Simulation summary

Compound & Symmetry & System & Theory & Remark & Result \\
\hline
CuAu-ordered InGaP2 & P-4m2 & - & DFT-r2SCAN & - & vibrational Helmholtz energy A$_{vib}$ at 50 K 41 meV/atom; vibrational Helmholtz energy A$_{vib}$ at 100 K 38 meV/atom; vibrational Helmholtz energy A$_{vib}$ at 200 K 23 meV/atom; vibrational Helmholtz energy A$_{vib}$ at 298 K -3 meV/atom; vibrational Helmholtz energy A$_{vib}$ at 600 K -121 meV/atom; vibrational Helmholtz energy A$_{vib}$ at 1000 K -336 meV/atom \\
CoRu$_3$Al$_4$ & I4/mmm & - & DFT-r2SCAN & - & slope of ln(magnetic moment) vs. ln(volume) 11.7; bulk modulus B 193 GPa \\
VWCr$_2$ & F$\bar{4}$3m & - & DFT-r2SCAN & - & plasma frequency ω$_p$ 5.45 eV; rms Fermi velocity ⟨v_F²⟩^(1/2) 4.50 ×10⁵ m/s; ρ$_0$ × λ 8.10 ×10⁻¹⁶ Ω m²; spin polarisation of the current 10 % \\
Cs$_3$TiF$_7$ & P4/mbm & free carriers (electrons) & r2SCAN+SOC & The electrons are so heavy that they may hop rather than move in bands, which the calculation assumes & peak τ-scaled power factor σS²/τ at 300 K 0.82 ×10¹⁰ W/(m K² s); peak τ-scaled power factor σS²/τ at 600 K 0.45 ×10¹⁰ W/(m K² s); peak τ-scaled power factor σS²/τ at 900 K 0.30 ×10¹⁰ W/(m K² s) \\
AcPt3Zn2 & P6/mmm & - & DFT-r2SCAN & - & EFG tensor eigenvalue V$_{zz}$ for Ac 19.0 ×10²¹ V/m²; EFG asymmetry parameter η at the Ac site 0.00; EFG tensor eigenvalue V$_{zz}$ for Zn -6.45 ×10²¹ V/m²; EFG asymmetry parameter η at the Zn site 0.00; abs(C$_Q$) for Zn 19.0 MHz; highest NQR transition frequency for Zn 5.71 MHz \\
RbAuTe2 & P4/mbm & - & r2SCAN+rVV10 & - & bulk modulus K 22 GPa \\
SrPb$_4$Se$_5$ (010) surface & Immm & 9.2 Å thick layer & DFT-PBEsol & - & E$_{vac}$ − E$_{VBM}$ 4.46 eV \\
La$_3$SbN$_2$ & Pmmn & evaluated at temperature T = 300 K & DFT-r2SCAN & - & frequency ω at which the normalized cumulative κ$_L$ reaches 50% 60 1/cm; frequency ω at which the normalized cumulative κ$_L$ reaches 90% 159 1/cm \\
AcMgCdAl2 & I-4m2 & - & DFT-r2SCAN & - & bulk modulus K 58 GPa \\
tellurite (tellurium dioxide) & - & interstitial Te, under the most favorable growth conditions for the defect & r2SCAN+rVV10 with HSE06 band edges & further charges may be stable & midgap formation energy 3.04 eV \\
EuBiW$_2$O$_9$ & Pnma & - & DFT-r2SCAN & - & ΔE$_f$ -2.38 eV per atom \\
Li5GaS4 & P21/m & electrons & r2SCAN+SOC & - & peak τ-scaled power factor σS²/τ at 300 K 5.2 ×10¹⁰ W/(m K² s); peak τ-scaled power factor σS²/τ at 600 K 14 ×10¹⁰ W/(m K² s); peak τ-scaled power factor σS²/τ at 900 K 24 ×10¹⁰ W/(m K² s) \\
trigonal As1 Cl2 Ir1 & P3m1 & - & r2SCAN+rVV10 & - & effective hole mass parallel to the ab plane 1.8 m_0; effective hole mass along the crystallographic c axis 2.5 m_0 \\
Tl4GeS4 & Cc & - & r2SCAN+rVV10 shifted to the HSE06 gap & - & calculated optical absorption onset relative to E$_g$ 0.23 eV; photon energy hν at the 10 per micron onset of direct absorption 2.83 eV; α$_{dir}$(589 nm) 0.00 per μm; ideal solar cell efficiency for a 0.5 μm thick absorber with direct absorption only 10.6 % \\
HfTiGe$_2$Sb$_2$ & P4mm & - & DFT-r2SCAN & - & Hf 5d electron count per atom (filled states) 3.2; mean energy of the filled hafnium 5d states measured from the Fermi level -2.40 eV; Ti 3d electron count per atom (filled states) 3.0; mean energy of the filled titanium 3d states measured from the Fermi level -1.55 eV; Ge 4s electron count per atom (filled states) 1.4; mean energy of the filled germanium 4s states measured from the Fermi level -8.55 eV \\
Ca3La2Ag4 & P-3m1 & - & DFT-r2SCAN & - & ΔE$_f$ -0.20 eV per atom \\